When CaPt4Sn12 (No. 204) is calculated with r²SCAN, the elastic stiffness C11 is 131 GPa, the elastic stiffness C12 is 61.3 GPa and the elastic stiffness C44 is 6.9 GPa.
We ran r²SCAN+U on WO2F (Pc) and found that its elastic stiffness C11 is 97.6 GPa, its elastic stiffness C12 is 49.2 GPa, its elastic stiffness C13 is 1.5 GPa, its elastic stiffness C22 is 98.5 GPa, its elastic stiffness C23 is -5.1 GPa and its elastic stiffness C33 is 462 GPa.
We ran r²SCAN on ordered Ba0.5Ca0.5Pt4B (No. 191) and found that its elastic stiffness C11 is 220 GPa, its elastic stiffness C12 is 145 GPa, its elastic stiffness C13 is 128 GPa, its elastic stiffness C33 is 307 GPa and its elastic stiffness C44 is 54.2 GPa.
When V2O3 (No. 2) is calculated with r²SCAN+U, the elastic stiffness C45 is 1.1 GPa, the elastic stiffness C46 is -3.9 GPa and the elastic stiffness C56 is 10.5 GPa.
When Sr2Rh3IrGe4 (P-4m2) is calculated with r²SCAN, the elastic stiffness C11 is 206 GPa, the elastic stiffness C12 is 78.7 GPa, the elastic stiffness C13 is 55.6 GPa, the elastic stiffness C33 is 105 GPa, the elastic stiffness C44 is 64.6 GPa and the elastic stiffness C66 is 90.8 GPa.
We ran r²SCAN on TiAgZn4 (No. 191) and found that its elastic stiffness C11 is 206 GPa, its elastic stiffness C12 is 78.5 GPa, its elastic stiffness C13 is 50.3 GPa, its elastic stiffness C33 is 163 GPa and its elastic stiffness C44 is 31.9 GPa.
We ran r²SCAN on Ti6CoTe2 (No. 189) and found that its elastic stiffness C11 is 224 GPa, its elastic stiffness C12 is 101 GPa, its elastic stiffness C13 is 79.9 GPa, its elastic stiffness C33 is 202 GPa and its elastic stiffness C44 is 78.9 GPa.
When Nb6W (No. 148) is calculated with r²SCAN, the elastic stiffness C15 is 19.7 GPa.